First-principles data

Formula & Symmetry & Functional & Result \\
\hline
Ca$_4$TiN$_4$ & P-1 & r2SCAN meta-GGA & average longitudinal optical (LO) phonon energy 64 meV \\
Sc$_2$Ni$_2$Zn & C2/c & r2SCAN meta-GGA & elastic stiffness C44 24.2 GPa; elastic stiffness C55 41.7 GPa; elastic stiffness C66 35.7 GPa; elastic stiffness C15 -17.7 GPa; elastic stiffness C25 10.4 GPa; elastic stiffness C35 1.3 GPa \\